Ga3Al2As5 in I-4m2; r2SCAN meta-GGA; cell volume per atom: 22.8 A^3/atom
lead zinc bromide PbZnBr4 in I4_1/amd; r2SCAN+rVV10; cell volume per atom: 33.0 A^3/atom